| crystal | symmetry | case | theory | remark | result |
|---|---|---|---|---|---|
| Rh2CrAl | Fm-3m | - | DFT (r2SCAN) | - | average QTAIM atomic volume of Rh 19.3 Å^3; average QTAIM atomic volume of Cr 9.8 Å^3; average QTAIM atomic volume of Al 5.8 Å^3 |
| RuCu48Sn15 | Fmm2 | - | DFT (r2SCAN) | - | mass per unit volume 9.19 g/cm³; decomposition energy ΔEd (compound minus competing phases) 60 meV per atom; cohesive energy 3.73 eV atom⁻¹; DOS at the Fermi level 0.31 per eV per atom |
| IGZO | - | iron diffusing interstitially, ordered crystalline, q = +3, unpaired electrons: 5 | RPA+ on HSE06's orbitals | this method missed its lab check | E_mig for diffusion along [0 1 0] 1.14 eV |
| TiRhAs | F-43m | - | r2SCAN with spin–orbit coupling | The undoped crystal's own electrons and holes change the coefficient by 10 μV/K or more up to 10¹⁸ per cm³ at 900 K, and the second set's often at heavier doping and lower temperature too. Those values hang on the gap, and on giving electrons and holes the same relaxation time. r2SCAN usually makes a gap too narrow. HSE06 gives these bands a gap of 1.59 eV | σ/τ at zero doping and T = 600 K 0.00064 ×10¹⁸ per Ω m s; σ/τ at zero doping and T = 900 K 0.033 ×10¹⁸ per Ω m s |
| SnV4Se8 | F-43m | - | DFT (r2SCAN) | - | calculated band gap including spin-orbit coupling 0.00 eV |
| Y3GaO6 | Cmc21 | at 300 K | DFT (r2SCAN) | - | lattice thermal conductivity 5.7 W/(m·K); isotope-pure lattice thermal conductivity (LTC) 5.7 W/(m·K); lattice thermal conductivity at a grain size of 100 nm 3.7 W/(m·K); thermal diffusivity α (lattice only) 2.3 mm²/s; heat capacity at constant volume (Cv) 2.46 MJ/(m³ K); heat-capacity-weighted anharmonic linewidth-to-frequency ratio in percent 1.8 |
| Ba2CdWO6 | I4/m | - | DFT-LDA | - | calculated bandgap 3.10 eV |
| Ca2Bi | I4/mmm | - | r2SCAN+rVV10 | - | direction-averaged coefficient of linear thermal expansion (CLTE) at room temperature 17.3 ppm/K; coefficient of thermal expansion at room temperature in the full quasiharmonic approximation 18.8 ppm/K; electronic part of the thermal expansion -0.1 ppm/K; average Gruneisen parameter at room temperature 1.45; thermal pressure coefficient at room temperature 1.8 MPa/K; ZPE-induced relative change in equilibrium volume 0.45 % of volume |
| Tl4TeSe2 | Cmcm | - | r2SCAN+rVV10 | - | Te-site Vzz -31.7 ×10²¹ V/m²; asymmetry parameter of the electric field gradient at Te 0.64; Se-site Vzz 24.4 ×10²¹ V/m²; asymmetry parameter of the electric field gradient at Se 0.03 |
| Sr9Cu2Zn4O14 | C2/m | (001) surface, ending in Zn over O, from the bulk band edges | hybrid DFT (HSE06) | - | E_vac − E_CBM 1.61 eV |
| Sn2Ge3C | Cm | - | DFT (r2SCAN) | - | density of electronic states g(E) within roughly 0.4 eV on either side of the Fermi level 0.138 states/eV per atom |
| CaRuIrC2 | I-4m2 | - | DFT (r2SCAN) | - | Ca 3d partial density of states at the Fermi level per eV per Ca atom 0.20; Ru 4d partial density of states at the Fermi level per eV per Ru atom 0.55; Ir 5d partial density of states at the Fermi level per eV per Ir atom 0.28; C 2p partial density of states at the Fermi level per eV per C atom 0.30 |
| BiTaF8 | P21/m | electrons | HSE06 with spin–orbit coupling | - | highest power factor normalised by the relaxation time at room temperature 8.1 ×10¹⁰ W/(m K² s); highest power factor normalised by the relaxation time at 600 K 12 ×10¹⁰ W/(m K² s); highest power factor normalised by the relaxation time at 900 K 13 ×10¹⁰ W/(m K² s) |
| TaNb2Ga | P4/mmm | - | DFT (r2SCAN) | - | unscreened plasma energy of the conduction electrons 3.81 eV; smallest principal Drude plasma energy ħω_p 3.58 eV; energy of the lowest plasmon mode 19.78 eV; localised surface plasmon Q factor (−ε1/ε2) for 633 nm light 0.11; total solar absorptance of an opaque surface 39 %; light transmittance τv of a 10 nm layer 18 % |
| Mg2CdTe3 | Cc | temperature: 300, mass of: Mg, mass: 112.4 | Boltzmann equation in r2SCAN, with Mg's mass set to 112.4 | - | κl,avg (300 K, BTE, r2SCAN, mass of one element modified) 6.14 W/(m·K); r2SCAN Boltzmann-transport lattice thermal conductivity κl along the best-conducting direction at room temperature after mass substitution on one element 6.55 W/(m·K); lattice thermal conductivity along the least conductive direction at room temperature (BTE, r2SCAN, one element's atomic mass modified) 5.78 W/(m·K); lattice thermal conductivity anisotropy κ_max/κ_min at room temperature with one element's mass changed (BTE, r2SCAN) 1.13; mean phonon thermal conductivity of the isotopically pure crystal at room temperature from the Boltzmann transport equation in r2SCAN, with the mass of one element altered 6.26 W/(m·K); average phonon linewidth-to-frequency ratio at room temperature from the r2SCAN Boltzmann transport equation with the mass of one element modified 1.52 % |
| Cd2BeO3 | Cmc21 | H_i | hybrid DFT (HSE06) | - | E(+1/0) - E_VBM 2.12 eV; E_CBM - E(+1/0) 0.03 eV |
| Tl4PuO5 | I4/m | - | DFT (r2SCAN) | - | closest Pu–O contact distance 2.01 Å; closest Tl–O contact distance 2.55 Å |
| GdErO2Br2 | P4mm | - | r2SCAN+rVV10 shifted to the HSE06 gap | 4f levels left out | photon energy hν at the 1 per micron onset of direct absorption 5.63 eV; calculated excess of the optical onset over the energy gap 0.13 eV; photon energy hν at the 10 per micron onset of direct absorption 6.00 eV; α_direct at λ = 589 nm 0.00 per μm; theoretical maximum power conversion efficiency of a 0.5 μm thick solar cell from direct absorption 0.0 % |
| SrMgSn2Se4 | Cmmm | - | LAK | - | median of the optical transition energies 2.359 eV |
| AgInSeTe | R3m | +2.4% biaxial strain in the (0001) plane, other dimensions held | DFT (r2SCAN) | - | mean nearest-neighbour distance 2.761 Å; shortest Te–neighbor distance in the first coordination shell 2.731 Å; maximum first-shell bond length around tellurium 2.767 Å |
| KNa2FeO3 | Pnma | (001) surface, ending in 2 Na over O, from the bulk band edges | r2SCAN+U | - | valence band maximum below the vacuum level 3.61 eV |
| TiTa2C3(011) surface | Immm | Ti termination above C and, on the other side, C termination above Ta, C and Ta | DFT (r2SCAN) | - | mean surface energy γ 3.17 J/m2; directionally averaged mean tensile surface stress f 0.4 N/m |
| PbOsO3 | Fd-3m | - | r2SCAN+rVV10 | - | ΔHf -1.17 eV atom⁻¹ |
| MnIr4Ga3 | Pmmm | - | DFT (r2SCAN) | - | manganese 3d occupation number per atom 5.5; EF-referenced center of mass of the occupied Mn 3d partial DOS -2.95 eV; iridium 5d occupation number per atom 8.1; EF-referenced center of mass of the occupied Ir 5d partial DOS -3.41 eV; gallium 4s occupation number per atom 1.0; EF-referenced center of mass of the occupied Ga 4s partial DOS -8.52 eV |
| AuNb2Se4 | P3m1 | - | r2SCAN+rVV10 | - | real part of the relative permittivity at 633 nm 14; dielectric loss factor ε″ at 633 nm wavelength 6.2 |
| D022 titanium trialuminide(112) surface | I4/mmm | - | DFT (r2SCAN) | - | surface formation energy 1.62 J/m2 |
| Ca3MgZn8 | R3m | - | DFT (r2SCAN) | - | density of states at the Fermi energy 0.40 per eV per atom |
| VSbO5 | C2/c | - | DFT (r2SCAN) | - | density of states effective mass for electrons 1.4 m₀; Nc at room temperature 4e+19 cm^-3; energy separation to the next conduction band 1.03 eV; hole eff. mass 4.7 m₀; mdh* 4.8 m₀; effective valence band density of states (300 K) 2.6e+20 cm^-3 |
| Nb2RhSi2 | C2/m | - | DFT (r2SCAN) | metallic, and in good metals electrons carry most of the heat | B/G ratio 2.06; longitudinal speed of sound 6.85 km s⁻¹; transverse sound velocity 3.71 km s⁻¹; average speed of sound 4.15 km s⁻¹; θD 499 K; κph,min 1.3 W/(m·K) |
| non-crystalline La2O3 | - | Ni_La, mean over sites | hybrid DFT (HSE06) | this method missed its lab check; a learned potential made the glass | unrelaxed charge transition level from E_VBM, +1 → 0 in the +1 geometry 2.64 eV; EC − Et, vertical transition +1 → 0 2.11 eV; unrelaxed charge transition level from E_VBM, 0 → -1 in the 0 geometry 2.86 eV; EC − Et, vertical transition 0 → -1 1.88 eV; unrelaxed charge transition level from E_VBM, -1 → 0 in the -1 geometry 0.28 eV; EC − Et, vertical transition -1 → 0 4.49 eV |
| PbZrO3 (011) (Pbam) with an Ag3Sn (001) (Pmmn) overlayer | - | - | r2SCAN+rVV10 | - | shortest nearest-neighbour distance across the interface 2.13 Å; interface dipole Δ 0.486 eV |
| Sc5Al3N8 | Pmmm | - | DFT (PBEsol) | without LO-TO splitting | maximum zone-center phonon frequency (no LO-TO splitting) 741 cm-1 |